r2SCAN predicts that orthorhombic magnesium cobalt boride MgCo₆B₆ (space group Cmmm) has a net magnetic moment per f.u. of 0.00 μB.

HSE06+D3 predicts that tetragonal (CH₄ON₂)₂(As₄O₆) (space group P4̄m2) has a net moment of 0.00 μB/formula unit.

HSE06 predicts that monoclinic Fe₂S₃N (space group Cc) (remark: another spin order may be lower) has a net magnetic moment of 1.00 μB/formula unit.

r²SCAN+D4 predicts that hexagonal lanthanum gallium carbide LaGaC₆ (space group P6/mmm) has a total magnetic moment per formula unit of 0.00 μB.

r2SCAN gives rhombohedral hafnium titanium carbide Hf₃TiC₄ (space group R3̄m) a magnetic moment of 0.00 μB/formula unit.

r2SCAN gives trigonal Co-Pt-Cu-Ga compound Co₁₅Pt₅Cu₃Ga (space group P3̄m1) (remark: the magnetic order is undecided) a net magnetic moment of 30.11 μB per formula unit.

r2SCAN predicts that tetragonal Cs₂ZrSCl₄ (space group P4mm) has a total magnetic moment of 0.00 μB per formula unit.

r²SCAN+rVV10 gives triclinic indium tungsten oxide InWO₄ (space group P1̄) a total magnetic moment of 0.00 μB per formula unit.

r²SCAN+U predicts that CdVF4 (space group P2/c) has a total magnetic moment of 0.00 μB/formula unit.

r²SCAN+U predicts that K2CoV2O7 (space group P-421m) (remark: the magnetic order is undecided) has a magnetic moment of 3.0 μB/formula unit.

PBEsol+SOC predicts that trigonal vanadium rhenium molybdenum oxide VReMoO₈ (space group P3m1) (remark: another spin order may be lower) has a total magnetic moment per formula unit of 1.98 μB.

r2SCAN gives orthorhombic hafnium tantalum nitride HfTaN₃ (space group Cmcm) a magnetic moment per formula unit of 0.00 μB.

LAK predicts that Mn2PAs (space group Pmc21) (remark: another spin order may be lower) has a total magnetic moment of 4.62 μB/formula unit.

r²SCAN+U+rVV10 predicts that RbCoO2 (space group I-42d) has a net magnetic moment per f.u. of 0.00 μB.

PBE gives 2H-barium manganese trioxide (space group P6₃/mmc) (remark: not the ground state) a total spin moment per formula unit of 3.0 μB.

r2SCAN gives orthorhombic nickel scandium protactinium sulfide NiScPa₂S₅ (space group Cmc2₁) a total spin moment of 0.28 μB/formula unit.

r2SCAN predicts that triclinic Ge₁₁O₁₆ (space group P1) has a total spin moment of 0.00 μB per formula unit.

TM predicts that VRuIrGa (space group F-43m) has a total magnetic moment per formula unit of 1.00 μB.

r2SCAN gives monoclinic rubidium indium oxide RbInO₂ (space group C2/c) a net magnetic moment per f.u. of 0.00 μB.

r2SCAN gives rhombohedral lead tantalum selenide PbTa₂Se₄ (space group R3m) (remark: the magnetic order is undecided) a magnetic moment per formula unit of 0.4 μB.

LDA gives hexagonal thallium scandium hafnium nitride TlScHf₂N₂ (space group P6₃/mmc) a total spin moment of 0.00 μB/formula unit.

r2SCAN gives tetragonal scandium vanadium hydride ScV₂H₇ (space group I4₁md) a total spin moment per formula unit of 0.00 μB.

PBEsol+U gives cubic samarium rhodium carbide SmRh₃C (space group Pm3̄m) (remark: other calculations of this phase find no net moment) a magnetic moment of 5.15 μB/formula unit.

r2SCAN gives RbMn7O12 (space group Im-3) (remark: another spin order may be lower) a magnetic moment of 26.0 μB/formula unit.

r2SCAN gives tetragonal Rb₄SiO₄ (rubidium orthosilicate) (space group P4₂/nmc) a magnetic moment of 0.00 μB/formula unit.

r2SCAN predicts that cubic magnesium osmium tin hydride Mg₈Os₃SnH₁₈ (space group Pm3̄m) has a net moment per formula unit of 0.00 μB.

r²SCAN+rVV10 predicts that orthorhombic Cu₂ZnSnTe₂Se₂ (space group Fmm2) has a net magnetic moment per f.u. of 0.00 μB.

HSE06 gives monoclinic yttrium scandium nitride Y₅ScN₆ (space group C2/m) a total magnetic moment of 0.00 μB/formula unit.

r2SCAN gives filled skutterudite CaOs₄Sb₁₂ a magnetic moment of 0.00 μB per formula unit.

r²SCAN+rVV10 predicts that rhombohedral Ag₂ICl (space group R3̄m) has a net magnetic moment of 0.00 μB per formula unit.

PBE+U gives rhombohedral titanium gallium oxide TiGaO₃ (space group R3c) (remark: another spin order may be lower) a total spin moment of 1.00 μB/formula unit.

r2SCAN predicts that trigonal sodium magnesium hafnium boride NaMgHf₂B₆ (space group P3̄m1) has a magnetic moment of 0.00 μB/formula unit.